DFT results

Cs2RbSbF6 [R3] was studied in DFT (PBEsol) (remark: doubtful: two programs disagree under PBEsol), where its me* equals 1.80 m₀. Within r2SCAN+U, PbInCrF6 [P-31c] is found to have a me* of 1.30 m₀. Within r2SCAN+rVV10, Ge6SnSe8 [R-3] (+2.4% shear strain between [1-100] and [0001]) is found to have a me* of 0.68 m₀. Experiment gives ZnS (phase not stated) an electron mass of 0.28 m_e (at Γ). ZnS [P3m1] was studied in HSE06 with spin–orbit coupling, where its me* equals 0.25 m₀. NaAgO2 [C2/c] was studied in r2SCAN+D3(BJ), where its me* equals 1.41 m₀. Cs2GdErTe4 [P-3m1] was studied in r2SCAN+rVV10, where its me* equals 0.56 m₀. Within DFT-LDA, Li2Ba2SbBi [P-6m2] is found to have a me* of 0.31 m₀. Within HSE06+D3(BJ), BaP2O4H4 [Ccce] is found to have a me* of 0.71 m₀. Within r2SCAN meta-GGA, K2GeBr4 [C2/m] (remark: doubtful) is found to have a me* of 0.60 m₀. RbPbCuCl6 [C2] was studied in r2SCAN+rVV10, where its me* equals 38.00 m₀. Within r2SCAN+rVV10, WAs2O8 [C2/m] is found to have a me* of 1.10 m₀. KLi6UO6 [R-3m] was studied in r2SCAN+U, where its me* equals 4.90 m₀. La(CN2)F [Cmcm] was studied in r2SCAN meta-GGA, where its me* equals 0.99 m₀. Zn3Zr2TiN6 [C2/m] was studied in DFT (PBEsol) (remark: doubtful), where its me* equals 0.80 m₀. Within r2SCAN+U, NaMn2MoF8 [Cmmm] is found to have a me* of 0.57 m₀. Li2HfTeO6 [R3] was studied in r2SCAN meta-GGA, where its me* equals 0.80 m₀. NaLaNiH6 [P3m1] was studied in r2SCAN meta-GGA, where its me* equals 2.20 m₀. C12H6N4 [P21/c] was studied in r2SCAN+rVV10, where its me* equals 6.90 m₀. Ag2N2C2SO [Pm] was studied in DFT-LDA, where its me* equals 0.81 m₀. Sr2CdIrO6 [P21/c] was studied in r2SCAN meta-GGA, where its me* equals 4.70 m₀. ordered ZnGe0.5Si0.5As2 [I-4] was studied in MS1 (remark: doubtful), where its me* equals 0.17 m₀. ordered LiGaS1.5Se0.5 [C2] was studied in HISS, where its me* equals 0.33 m₀. C4H6N2S4 [P-1] (at 1 GPa) was studied in r2SCAN+D3(BJ) (remark: doubtful), where its me* equals 3.02 m₀. Within r2SCAN meta-GGA, SrBeAsF [P4/nmm] is found to have a me* of 0.48 m₀.